{"formula": "Mg2Ti3O8", "sg": "#186", "case": "magnesium-site manganese, Wyck. 2b, frac. coords. 1/3 2/3 0.39", "xc": "r2SCAN with HSE06 band edges", "transition level above valence band (+1/0) [eV]": 3.12, "transition level below conduction band (+1/0) [eV]": 1.27}
{"formula": "BiI3", "sg": "P-31m", "case": "Mg on Bi's site", "xc": "DD-RSH-CAM", "remark": "further charges may be stable", "transition level above valence band (+1/0) [eV]": 0.61, "transition level below conduction band (+1/0) [eV]": 2.67, "transition level above valence band (0/-1) [eV]": 0.62, "transition level below conduction band (0/-1) [eV]": 2.66}
{"formula": "tin(II) monofluorophosphate", "sg": "#14", "case": "tin-site indium", "xc": "HSE06", "transition level above valence band (+1/0) [eV]": 1.60, "transition level below conduction band (+1/0) [eV]": 2.85, "transition level above valence band (0/-1) [eV]": 1.92, "transition level below conduction band (0/-1) [eV]": 2.53}
{"formula": "BaMg2Sb2", "sg": "#164", "case": "barium-site erbium", "xc": "HSE06", "remark": "4f levels left out", "transition level above valence band (+1/0) [eV]": 1.34, "transition level below conduction band (+1/0) [eV]": 0.02}
{"formula": "Zn3Se2S", "sg": "Cc", "case": "N on S's site", "xc": "HSE06", "transition level above valence band (0/-1) [eV]": 0.09, "transition level below conduction band (0/-1) [eV]": 2.59}
{"formula": "CdCON2H4Cl2", "sg": "#2", "case": "chlorine self-interstitial", "xc": "HSE06", "transition level above valence band (+1/-1) [eV]": 2.00, "transition level below conduction band (+1/-1) [eV]": 3.26}
{"formula": "YAG (YAG)", "sg": "#230", "case": "oxygen-site nitrogen", "xc": "r2SCAN with HSE06 band edges", "transition level above valence band (0/-1) [eV]": 2.85, "transition level below conduction band (0/-1) [eV]": 3.40}
{"formula": "6H-Ba4Ta2O9", "sg": "#176", "case": "tantalum-site molybdenum", "xc": "HSE06", "transition level above valence band (+1/0) [eV]": 3.33, "transition level below conduction band (+1/0) [eV]": 2.26, "transition level above valence band (0/-1) [eV]": 4.27, "transition level below conduction band (0/-1) [eV]": 1.32, "transition level above valence band (-1/-2) [eV]": 4.78, "transition level below conduction band (-1/-2) [eV]": 0.81}
{"formula": "huntite-type holmium aluminum borate", "case": "oxygen vacancy defect, 18f site at (0.03, 0.22, 0.19)", "xc": "r2SCAN with HSE06 band edges", "remark": "further charges may be stable; 4f levels left out", "transition level above valence band (+2/0) [eV]": 4.07, "transition level below conduction band (+2/0) [eV]": 3.46}
{"formula": "In2AsP", "sg": "#122", "case": "phosphorus self-interstitial", "xc": "r2SCAN+rVV10 with HSE06 band edges", "transition level above valence band (+1/0) [eV]": 0.69, "transition level below conduction band (+1/0) [eV]": 0.22}
{"formula": "cubic KY3F10", "case": "yttrium self-interstitial", "xc": "r2SCAN with HSE06 band edges", "transition level above valence band (0/-1) [eV]": 8.81, "transition level below conduction band (0/-1) [eV]": 0.36}
{"formula": "Hf3ZrO8", "sg": "#121", "case": "hafnium-site aluminum, 2a (0, 0, 0)", "xc": "r2SCAN with HSE06 band edges", "transition level above valence band (+1/-1) [eV]": 1.38, "transition level below conduction band (+1/-1) [eV]": 4.77}
{"formula": "Bi2O2(SeO4)", "sg": "#68", "case": "bismuth-site vanadium", "xc": "HSE06", "transition level above valence band (+2/0) [eV]": 1.30, "transition level below conduction band (+2/0) [eV]": 2.23, "transition level above valence band (0/-1) [eV]": 2.21, "transition level below conduction band (0/-1) [eV]": 1.32, "transition level above valence band (-1/-2) [eV]": 2.28, "transition level below conduction band (-1/-2) [eV]": 1.25}
{"formula": "gallium arsenide", "case": "gallium-site gold", "xc": "DD-RSH-CAM", "remark": "further charges may be stable", "transition level above valence band (0/-1) [eV]": 0.54, "transition level below conduction band (0/-1) [eV]": 0.99, "transition level above valence band (-1/-2) [eV]": 0.97, "transition level below conduction band (-1/-2) [eV]": 0.56, "observed": "GaAs (F-43m): defect level above the valence band 0.4 eV (for Au, acceptor, Hall effect), defect level above the valence band 0.397 eV (for Au, acceptor, substitutional, DLTS)"}
{"formula": "W7MoSe16", "sg": "P-6m2", "case": "F on Se's site, site 6n at 0.5 0.5 0.37", "xc": "HSE06", "transition level above valence band (+1/0) [eV]": 0.51, "transition level below conduction band (+1/0) [eV]": 0.97}
{"formula": "Zr3SiO8", "sg": "I-42m", "case": "N on O's site, site 8i at 0.2 0.2 0.42", "xc": "HSE06", "transition level above valence band (+3/+2) [eV]": 1.50, "transition level below conduction band (+3/+2) [eV]": 4.15}